{"formula": "SrMoIr", "sg": "P4/nmm", "xc": "HSE12s", "bulk elastic modulus [GPa]": 77}
{"formula": "orthorhombic Ga6PtRh5", "sg": "Immm", "xc": "r2SCAN meta-GGA", "bulk elastic modulus [GPa]": 206}
{"formula": "Mg2Zr3N5", "sg": "P63/mmc", "xc": "r2SCAN meta-GGA", "bulk elastic modulus [GPa]": 201}
{"formula": "tetragonal Ba2OTe", "sg": "P4/nmm", "xc": "r²SCAN+rVV10", "bulk elastic modulus [GPa]": 41}